DFT results

Formula & Symmetry & experimental value & Theory & Result \\
\hline
MgInBr3 & Pnma & - & r2SCAN+rVV10 & B_0 21 GPa \\
Rb₂NaBP₂ & C2/m & - & r2SCAN+rVV10 shifted to the HSE06 gap & calculated onset energy in excess of the band gap E_g 0.27 eV; direct absorption onset at α = 10 μm⁻¹ 2.94 eV; direct-transition absorption coefficient α(589 nm) 0.00 per μm; ideal solar cell efficiency η (thickness L = 0.5 μm, direct absorption) 7.5 % \\
Sr₂Ag₃GaAl₄ & P-4m2 & - & r²SCAN & ΔE_f -0.29 eV atom⁻¹ \\
Fe₃O₄ & P2/m & Fe3O4 (inverse spinel, Fd-3m): saturation moment per atom = 0.57 μB & r2SCAN+U & net magnetic moment μ 0.71 μB per atom \\